Simulation summary

1. orthorhombic LaY$_{2}$Se$_{4}$ (space group Cmcm): r2SCAN+rVV10 R(450 nm) 21 %, R(550 nm) 16 %, R(633 nm) 14 %, R(650 nm) 13 %
2. trigonal Ca$_{2}$Ni$_{4}$SnSi (space group P-3m1): r2SCAN Ni 3d electron count per atom (filled states) 9.0, occupied Ni 3d band center relative to the Fermi level -1.80 eV, Sn 5s electron count per atom (filled states) 1.5, occupied Sn 5s band center relative to the Fermi level -8.42 eV, Sn 5p electron count per atom (filled states) 3.5, occupied Sn 5p band center relative to the Fermi level -3.37 eV